First-principles data

Crystal & Symmetry & Method & Result \\
\hline
Bi6SeS5Te3 & Cm & rev-vdW-DF2 & cell volume (30 atoms) 871.4 Å³ \\
Cs3P2 & C2/c & r2SCAN+rVV10 & unit cell volume (Z = 4) 746.4 Å³ \\
Mg2ScPb & P4/mmm & PET-OMAD-S (machine-learned potential) & conventional cell volume (Z = 1) 88.45 Å³ \\
Rb$_{2}$NiFeO$_{4}$ & Pc, monoclinic & r2SCAN+U & unit-cell volume (Z = 2) 267.8 Å³; volume per atom 16.74 Å³ \\
Al3Si2C2N3 & R3m & HSEsol & unit cell volume (hexagonal axes) 307.2 Å³; number of formula units Z 3; volume per atom 10.24 Å³ \\
MgCdZnO3 & R3m & r²SCAN & cell volume V (hexagonal axes, 18 atoms) 237.8 Å³; volume per atom 13.21 Å³ \\
MgCePt$_{2}$P$_{2}$ & P$\bar{3}$m1, trigonal & PET-OMat-S (machine-learned potential) & unit cell volume 109.4 Å³; number of atoms in the cell 6 \\
fcc tin & - & PBEsol & volume of the unit cell (4 atoms) 105.7 Å³; volume per atom 26.43 Å³ \\
MnFePtPd9 & P3m1 & PET-OMat-S (machine-learned potential) & unit cell volume (Z = 1) 180.6 Å³; volume per atom 15.05 Å³ \\
CSi$_{5}$ & P$\bar{3}$m1, trigonal & PET-OMAD-S (machine-learned potential) & unit cell volume (Z = 2) 211.7 Å³ \\
BaAl$_{2}$Te$_{4}$ & Ama2, orthorhombic & r2SCAN+rVV10 & cell volume V 996.2 Å³; number of formula units Z 4 \\
In$_{5}$Al$_{2}$Sb$_{7}$ & R3m, rhombohedral & r²SCAN & volume of the conventional unit cell (hexagonal axes, 42 atoms) 1407 Å³ \\
BaCr$_{2}$O$_{4}$ & Pmmn, orthorhombic & r2SCAN+U & unit cell volume (Z = 4) 377.4 Å³ \\
NiCu$_{5}$ & P2/m, monoclinic & EAM (force field) & unit-cell volume 70.09 Å³; number of formula units Z 1; volume per atom 11.68 Å³ \\
ordered In$_{0.5}$Ga$_{1.5}$O$_{3}$ & Cm, monoclinic & PBE & unit cell volume (20 atoms) 238.4 Å³; volume per atom 11.92 Å³ \\
In$_{2}$Al$_{3}$As$_{5}$ & I$\bar{4}$m2, tetragonal & LDA & volume of the unit cell 485.7 Å³; number of formula units Z 2 \\
Sn3SiGe3C & P3m1 & PBEsol & volume of the conventional unit cell 188.4 Å³; number of formula units Z 1 \\
C15 HfW$_{2}$ & - & HSE06 & cell volume (Z = 8) 436.4 Å³; volume per atom 18.18 Å³ \\
YCu$_{3}$P$_{2}$ & C2/m, monoclinic & PET-OMat-S (machine-learned potential) & unit cell volume (Z = 4) 359.3 Å³ \\
Pd$_{7}$AgCuSn$_{3}$ & Imm2, orthorhombic & MACE-MPA-0 (machine-learned potential) & cell volume (Z = 2) 396.5 Å³ \\
FeCo$_{2}$Ge & P4/mmm, tetragonal & AM05 & unit cell volume 45.14 Å³; number of atoms in the cell 4 \\
FeNi5Cu2 & I4/mmm & r²SCAN & volume of the unit cell 174.2 Å³; number of formula units Z 2 \\
TiSiC$_{2}$ & R3m, rhombohedral & PBEsol & unit cell volume (hexagonal axes) 139.1 Å³; number of atoms in the cell 12; volume per atom 11.59 Å³ \\
francium peroxide & Immm, orthorhombic & r2SCAN+rVV10 & conventional cell volume (Z = 2) 219.8 Å³; volume per atom 27.47 Å³ \\